Computed values

Calculations on K4ZnBi2 [C222_1] with r²SCAN yield a unit cell volume of 1148 Å³ and a number of atoms in the cell of 28.
Calculations on Zr2Ti2BiSb [I4mm] with DFT-LDA yield a cell volume V of 239.3 Å³, a number of atoms in the cell of 12 and a volume per atom of 19.94 Å³.
With MS1, we obtain for RbK4AuAs2 [R-3m] a unit cell volume (hexagonal axes) of 804.2 Å³ and a number of atoms in the cell of 24.
Calculations on TaTi2S4Se2 [P3m1] with rev-vdW-DF2 yield a unit-cell volume (9 atoms) of 184.4 Å³ and a volume per atom of 20.49 Å³.
Calculations on PtCu5 [P4/mmm] with HSE yield a volume of the conventional unit cell (6 atoms) of 75.37 Å³ and a volume per atom of 12.56 Å³.
With GGA-PBE, we obtain for alpha-beryllium sulfate a unit-cell volume (12 atoms) of 147.7 Å³.
With EAM (force field), we obtain for platinum a conventional cell volume of 60.24 Å³ and a number of atoms in the cell of 4.
With r²SCAN, we obtain for Gd2Ni2In [Cmmm] a volume of the unit cell (Z = 2) of 207.2 Å³.
Calculations on wurtzite BeSe [P63mc] with PBE+D3 yield a conventional cell volume of 68.72 Å³ and a number of atoms in the cell of 4.
With vdW-DF3-opt2, we obtain for CsRbK2Na4Se4 [I4mm] a conventional cell volume of 725.7 Å³, a number of formula units Z of 2 and a volume per atom of 30.24 Å³.
Calculations on Hg4TeSeS2 [I-4] with r²SCAN+rVV10 yield a volume of the unit cell (16 atoms) of 456.8 Å³.
Calculations on ScTiAs [P4/nmm] with r²SCAN yield a unit cell volume (6 atoms) of 107.0 Å³.
Calculations on barium iodate [C2/c] with r²SCANh yield a volume of the unit cell of 668.5 Å³ and a number of atoms in the cell of 36.
Calculations on AlTaWO7 [P-1] with r²SCAN+rVV10 yield a unit cell volume (60 atoms) of 747.0 Å³.
With r²SCAN+rVV10, we obtain for ZrTi2O [Cmmm] a unit cell volume of 117.6 Å³, a number of atoms in the cell of 8 and a volume per atom of 14.70 Å³.
With r²SCAN, we obtain for CaHgBr3 [R3c] a volume of the unit cell (hexagonal axes, 30 atoms) of 991.6 Å³ and a volume per atom of 33.05 Å³.